crystal, space group, theory, remark, net magnetic moment [μB per formula unit]
mercuric telluride, Pa-3, DFT-PBE, -, 0.00
K2AsP2, Fddd, optB86b-vdW, -, 0.00
NaPtAs, P4/nmm, DFT-r2SCAN, -, 0.00
BaBe5P4, I-4m2, DFT-r2SCAN, -, 0.00
LaMn3(SeO2F)(SeO3)7, P1, DFT-HSE06, the magnetic order is undecided, 3.00
Pr2Cu2GeSn, P-6m2, DFT-r2SCAN, another spin order may be lower, 4.61
C5H8O4, P21/c, r²SCAN+rVV10, -, 0.00
Pd2CoAu, P4/mmm, DFT-PBEsol, -, 2.57
Ba4CaO5, R-3m, r²SCAN+rVV10, -, 0.00
SrCrCl4, I4/mcm, r²SCAN+U, -, 0.00
Mn5Fe5Si6, Amm2, DFT-r2SCAN, -, 24.39
Sr2CuNpS5, Cmc21, DFT-r2SCAN, -, 0.00
In3GaP4, I-42m, DFT-HSE06, -, 0.00
MnSiSb2, P3m1, DFT-PBEsol, another spin order may be lower, 3.54
perovskite CaTcO3, -, DFT-HSE06, -, 0.00
PbSb2O6-type strontium metaantimonate, P-31m, r²SCANh, -, 0.00
B-niobium(V) oxide, -, r²SCANh, -, 0.00
Mo5SiC4, P-6m2, DFT-r2SCAN, -, 0.00
rhombohedral arsenic tritelluride, -, optB86b-vdW, -, 0.00
PrFe4P12, Im-3, r²SCAN+rVV10, 4f moments left out, 0.00
HfNi8, I4/mmm, DFT-r2SCAN, -, 3.24
MnFePt3Ni3, P-4m2, DFT-r2SCAN, another spin order may be lower, 10.52
Y3GaN, Pm-3m, DFT-r2SCAN, -, 0.00
KU2Se6, Pnma, r²SCAN+rVV10, the magnetic order is undecided, 0.00